Compound & Space group & Functional & Result \\
\hline
Ag$_{3}$Se$_{2}$TaTe$_{2}$ & Cmm2 & GGA-PBEsol & volume of the unit cell (Z = 2) 476.8 Å³ \\
MgS$_{4}$Zn$_{3}$ & Amm2 & PET-OMat-S (machine-learned potential) & conventional cell volume 351.1 Å³; number of formula units Z 2 \\